Mo2GeSi3 in P4/mmm by DFT-LDA → unit cell volume 161.4 Å³, number of formula units Z 2